First-principles data

formula  symmetry  functional  remark  result
Ca2AuGa5(0 1 0)  #38  r2SCAN meta-GGA  on (010), next to Ca and Ga  dissociative adsorption barrier of gas-phase H2 (r2SCAN) 0.233 eV; r²SCAN barrier height ΔE‡ for dissociating adsorbed H2 0.29 eV; H2 dissociation TS energy (r2SCAN) 0.23 eV
Mg2InN(0001)  #194  r2SCAN meta-GGA  on the Mg side of (0001), nearest to Mg  dissociative adsorption barrier of gas-phase H2 (r2SCAN) 0.917 eV; r2SCAN energy of H2 fragments coadsorbed on neighboring sites -0.77 eV; H2 dissociation TS energy (r2SCAN) 0.92 eV
Cu8Si(3 0 1)  #139  r2SCAN meta-GGA  on (301), next to Cu  dissociative adsorption barrier of gas-phase H2 (r2SCAN) 0.38 eV; r2SCAN energy of H2 fragments coadsorbed on neighboring sites -0.66 eV; H2 dissociation TS energy (r2SCAN) 0.38 eV